DFT results

Crystal, Symmetry, Method, Result
C14H10Br2CuN4, P21/c, r2SCAN+rVV10, unit cell volume (Z = 2) 671.5 Å³; volume per atom 10.83 Å³
tetragonal BeLiO₄V, I-4, r2SCANh, cell volume (Z = 2) 152.7 Å³; volume per atom 10.91 Å³
tetragonal Ag₂Ti₃, I4/mmm, DFT (r2SCAN), cell volume V 171.5 Å³; number of atoms in the cell 10
tetragonal AuCoCu₂In₈, I4/mmm, MS-PBEl, cell volume (24 atoms) 506.2 Å³